When hexagonal scandium titanium boride (ScTi2B6) (space group P6/mmm) is calculated with PBE, the magnetic moment is 0.00 Bohr magnetons per atom.
When orthorhombic cadmium mercury zinc telluride (CdHgZnTe3) (space group Imm2) (+3% biaxial strain in the (001) plane) is calculated with PBEsol, the E_strain is 7.721 meV atom⁻¹ and the avg. in-plane stress (+ = tension) is 1.289 GPa.
When tetragonal rubidium gold telluride (RbAuTe2) (space group P4/mbm) is calculated with PBEsol, with HSE06's band energies, the momentum relaxation time τm of electrons is 5 fs, the electron mobility along the highest-mobility axis (full matrix elements) is 38 cm²/Vs, the HSE06 electron DOS effective mass is 4.55 m0, the n-type Seebeck coefficient magnitude predicted by that model for 10¹⁸ carriers/cm³ is 640 μV/K, the weighted electron mobility μ(m*_DOS/me)^(3/2) is 140 cm²/Vs and the electron mobility μe in the [001] direction is 38 cm²/Vs.
When tetragonal Cu2BrCl (space group P-4m2) is calculated with HSE06, the calculated E_gap is 2.32 eV.
We ran PBEsol, harmonic on tetragonal samarium cobalt boride (SmCo2B2) (space group I4/mmm) and found that its upper edge of the PBEsol phonon spectrum is 633 1/cm, its GGA-PBEsol frequency of the leading phonon instability (negative, 0 if absent) is 0 1/cm and its lowest Γ-point optical phonon frequency (PBEsol, negative if imaginary) is 139 1/cm.
We ran PBE on tetragonal Ba-Pt-Bi compound Ba4PtBi2 (space group I-42d) and found that its crystallographic density Dx is 6.79 g/cm3, its energy above the lowest-energy combination of other phases is 52 meV atom⁻¹ and its cohesive energy is 3.45 eV atom⁻¹.
When orthorhombic praseodymium iron boride (PrFe2B6) (space group Pmma) is calculated with PBE, the bulk modulus B0 is 205 GPa.
We ran r2SCAN+rVV10 on tetragonal magnesium zinc selenide (MgZnSe2) (space group I-42d) and found that its crystallographic density Dx is 4.25 g/cm3, its energy above the lowest-energy combination of other phases is 25 meV atom⁻¹ and its cohesive energy is 3.35 eV atom⁻¹.